DFT results

Formula  Symmetry  Functional  Remark  Result
Fe4CoSi  P4/mmm, no. 123  r²SCAN  other calculations of this phase find no net moment  total magnetic moment per formula unit 11.73 μB
Hf2BiS  P63/mmc, no. 194  r²SCAN  -  magnetic moment per formula unit 0.00 μB
Ba2Ni2GaP  Cmc21, no. 36  r²SCAN  -  net moment 0.00 μB/formula unit
KNaMnH6  I-4m2  rMGGAC  another spin order may be lower  net moment per formula unit 3.00 μB
Ta2CSeS  P63mc, no. 186  r2SCAN+rVV10  -  magnetic moment per formula unit 0.00 μB
La3O  I4/mmm, no. 139  r²SCAN  -  total spin moment 0.00 μB per formula unit
Mn2AlZn  P4/mmm, no. 123  r²SCAN  other calculations of this phase find no net moment  total magnetic moment per formula unit 6.16 μB
Mg2VO4  I4/mmm, no. 139  r²SCAN  -  total spin moment per formula unit 0.00 μB
SrCoZn6  P4/mmm, no. 123  PBEsol+SOC  another spin order may be lower  total moment μ_tot 0.82 μB per formula unit
CaYTl2  Fm-3m, no. 225  r²SCAN  -  total spin moment 0.00 μB per formula unit
CuFeO2  Pmc21, no. 26  HSE06  -  total spin moment per formula unit 0.00 μB
CsIr4Ga3  P4/mmm, no. 123  r2SCAN+rVV10  the magnetic order is undecided  total magnetic moment per formula unit 1.47 μB
Ca3NbO6  P21, no. 4  r²SCAN  the magnetic order is undecided  total magnetic moment 1.0 μB/formula unit
Ca2FeO4  Cmce, no. 64  r²SCAN  the magnetic order is undecided  total magnetic moment 3.74 μB per formula unit
CrF3  P6322, no. 182  r2SCAN+U  -  total spin moment per formula unit 0.00 μB
Cs13Pd5C12  R-3, no. 148  r²SCAN  the magnetic order is undecided  net moment per formula unit 1.00 μB